Computed values

orthorhombic Mn4FeNi3 [Pmmm, orthorhombic] by DFT-PBEsol -> unit cell volume (Z = 1) 92.40 Å³
Ba2In2Ge2As [C2/m] by DFT-r2SCAN -> unit cell volume 434.1 Å³, number of formula units Z 2
breithauptite (NiSb) [P6_3/mmc, hexagonal] by DFT-PBE -> unit-cell volume 70.22 Å³, number of atoms in the cell 4
TiGeO4 [P-421m] by PET-OMAD-S (machine-learned potential) -> unit cell volume (Z = 2) 118.6 Å³, volume per atom 9.880 Å³